Calculations on tetragonal BaEuCl₂F₂ [P4mm] with DFT-r2SCAN yield a computed band gap of 1.07 eV.